Calculated properties

formula & space group & theory & atomisation energy per atom within the random phase approximation (RPA) [eV/atom] & ΔE$_{f}$^RPA [eV/atom] \\
\hline
AlIr$_{5}$Sc$_{2}$B$_{2}$ & Pmmm, no. 47 & the RPA on formation and cohesion (on r²SCAN's orbitals) & 6.50 & -0.64 \\